W3MoSe4S4 (P-6m2, no. 187) (T/K = 600) was studied in r2SCAN+rVV10, where its lattice thermal conductivity within one 100 nm grain (a) equals 23 W/(m K), its lattice thermal conductivity within one 100 nm grain (b) equals 23 W/(m K) and its lattice thermal conductivity within one 100 nm grain (c) equals 0.27 W/(m K).

MnVO3 (P-1, no. 2) (T/K = 300) was studied in r2SCAN+U, where its lattice thermal conductivity within one 100 nm grain (a) equals 5.8 W/(m K), its lattice thermal conductivity within one 100 nm grain (b) equals 5.7 W/(m K) and its lattice thermal conductivity within one 100 nm grain (c) equals 5.0 W/(m K).

BaLa2(Te3O8)(TeO3)2 (C2/c, no. 15) (T/K = 300) was studied in r²SCAN, where its lattice thermal conductivity within one 100 nm grain (a) equals 0.77 W/(m K), its lattice thermal conductivity within one 100 nm grain (b) equals 0.84 W/(m K) and its lattice thermal conductivity within one 100 nm grain (c) equals 1.1 W/(m K).

BaAu2SnS4 (C2221, no. 20) (T/K = 600) was studied in r2SCAN+rVV10, where its lattice thermal conductivity within one 100 nm grain (a) equals 0.85 W/(m K), its lattice thermal conductivity within one 100 nm grain (b) equals 0.36 W/(m K) and its lattice thermal conductivity within one 100 nm grain (c) equals 0.41 W/(m K).

Within r2SCAN+rVV10, GeAs (R3m, no. 160) (T/K = 600) is found to have a lattice thermal conductivity within one 100 nm grain (a) of 11 W/(m K), a lattice thermal conductivity within one 100 nm grain (b) of 11 W/(m K) and a lattice thermal conductivity within one 100 nm grain (c) of 0.64 W/(m K).

GdPS (Pnma) (at 600 K) was studied in r²SCAN, where its lattice thermal conductivity within one 100 nm grain (a) equals 2.6 W/(m K), its lattice thermal conductivity within one 100 nm grain (b) equals 3.4 W/(m K) and its lattice thermal conductivity within one 100 nm grain (c) equals 1.3 W/(m K).

Within r²SCAN, perovskite CuSeO3 (T/K = 600) is found to have a lattice thermal conductivity within one 100 nm grain (a) of 2.1 W/(m K), a lattice thermal conductivity within one 100 nm grain (b) of 3.1 W/(m K) and a lattice thermal conductivity within one 100 nm grain (c) of 1.8 W/(m K).

Ag2SnGeS4 (Pmn21, no. 31) (T/K = 300) was studied in r²SCAN, where its lattice thermal conductivity within one 100 nm grain (a) equals 0.69 W/(m K), its lattice thermal conductivity within one 100 nm grain (b) equals 0.45 W/(m K) and its lattice thermal conductivity within one 100 nm grain (c) equals 0.64 W/(m K).

La2BiInO7 (Imma, no. 74) (T/K = 300) was studied in r²SCAN, where its lattice thermal conductivity within one 100 nm grain (a) equals 2.9 W/(m K), its lattice thermal conductivity within one 100 nm grain (b) equals 3.1 W/(m K) and its lattice thermal conductivity within one 100 nm grain (c) equals 2.7 W/(m K).

Within r²SCAN, KZn4Sb3O12 (R3) (at 300 K) is found to have a lattice thermal conductivity within one 100 nm grain (a) of 2.8 W/(m K), a lattice thermal conductivity within one 100 nm grain (b) of 2.8 W/(m K) and a lattice thermal conductivity within one 100 nm grain (c) of 3.3 W/(m K).

KFe2S3 (Cmcm, no. 63) (T/K = 300) was studied in r²SCAN, where its lattice thermal conductivity within one 100 nm grain (a) equals 0.39 W/(m K), its lattice thermal conductivity within one 100 nm grain (b) equals 0.26 W/(m K) and its lattice thermal conductivity within one 100 nm grain (c) equals 2.5 W/(m K).

Within r2SCAN+rVV10, RhSeF (P3m1, no. 156) (T/K = 600) is found to have a lattice thermal conductivity within one 100 nm grain (a) of 9.4 W/(m K), a lattice thermal conductivity within one 100 nm grain (b) of 9.4 W/(m K) and a lattice thermal conductivity within one 100 nm grain (c) of 0.90 W/(m K).

Within r²SCAN, RhSbS3 (Pnma) (at 600 K) is found to have a lattice thermal conductivity within one 100 nm grain (a) of 0.88 W/(m K), a lattice thermal conductivity within one 100 nm grain (b) of 4.3 W/(m K) and a lattice thermal conductivity within one 100 nm grain (c) of 0.76 W/(m K).

SrNiPuO6 (C2/c, no. 15) (T/K = 600) was studied in r2SCAN+U, where its lattice thermal conductivity within one 100 nm grain (a) equals 2.3 W/(m K), its lattice thermal conductivity within one 100 nm grain (b) equals 2.3 W/(m K) and its lattice thermal conductivity within one 100 nm grain (c) equals 1.4 W/(m K).

Within r²SCAN, SrMg2Ga2N4 (Cm) (at 600 K) is found to have a lattice thermal conductivity within one 100 nm grain (a) of 2.5 W/(m K), a lattice thermal conductivity within one 100 nm grain (b) of 5.0 W/(m K) and a lattice thermal conductivity within one 100 nm grain (c) of 2.3 W/(m K).

MgZnTe2 (P-4m2, no. 115) (T/K = 300) was studied in r2SCAN+rVV10, where its lattice thermal conductivity within one 100 nm grain (a) equals 5.3 W/(m K), its lattice thermal conductivity within one 100 nm grain (b) equals 5.3 W/(m K) and its lattice thermal conductivity within one 100 nm grain (c) equals 4.2 W/(m K).

Within r2SCAN+U, Y2CoGeO6 (P21/c) (at 600 K) is found to have a lattice thermal conductivity within one 100 nm grain (a) of 2.8 W/(m K), a lattice thermal conductivity within one 100 nm grain (b) of 2.9 W/(m K) and a lattice thermal conductivity within one 100 nm grain (c) of 2.8 W/(m K).

Within r²SCAN, Nb2FeNiSn2 (I-42d, no. 122) (T/K = 600) is found to have a lattice thermal conductivity within one 100 nm grain (a) of 6.2 W/(m K), a lattice thermal conductivity within one 100 nm grain (b) of 6.2 W/(m K) and a lattice thermal conductivity within one 100 nm grain (c) of 5.9 W/(m K).

Within r²SCAN, MgGaRhO4 (Imma, no. 74) (T/K = 300) is found to have a lattice thermal conductivity within one 100 nm grain (a) of 20 W/(m K), a lattice thermal conductivity within one 100 nm grain (b) of 24 W/(m K) and a lattice thermal conductivity within one 100 nm grain (c) of 15 W/(m K).

Y3MnInS7 (P63) (at 300 K) was studied in r²SCAN, where its lattice thermal conductivity within one 100 nm grain (a) equals 0.83 W/(m K), its lattice thermal conductivity within one 100 nm grain (b) equals 0.83 W/(m K) and its lattice thermal conductivity within one 100 nm grain (c) equals 1.2 W/(m K).

Within r2SCAN+rVV10, K2SiAs2 (Ibam, no. 72) (T/K = 300) is found to have a lattice thermal conductivity within one 100 nm grain (a) of 0.94 W/(m K), a lattice thermal conductivity within one 100 nm grain (b) of 0.75 W/(m K) and a lattice thermal conductivity within one 100 nm grain (c) of 2.4 W/(m K).

Ba3PtS2 (Immm, no. 71) (T/K = 600) was studied in r2SCAN+rVV10, where its lattice thermal conductivity within one 100 nm grain (a) equals 1.2 W/(m K), its lattice thermal conductivity within one 100 nm grain (b) equals 1.5 W/(m K) and its lattice thermal conductivity within one 100 nm grain (c) equals 1.1 W/(m K).

Within r²SCAN, Tm2O2S (P-3m1, no. 164) (T/K = 600) is found to have a lattice thermal conductivity within one 100 nm grain (a) of 6.0 W/(m K), a lattice thermal conductivity within one 100 nm grain (b) of 6.0 W/(m K) and a lattice thermal conductivity within one 100 nm grain (c) of 3.0 W/(m K).

Ba2RhTaO6 (P63/mmc, no. 194) (T/K = 600) was studied in r²SCAN, where its lattice thermal conductivity within one 100 nm grain (a) equals 2.3 W/(m K), its lattice thermal conductivity within one 100 nm grain (b) equals 2.3 W/(m K) and its lattice thermal conductivity within one 100 nm grain (c) equals 2.1 W/(m K).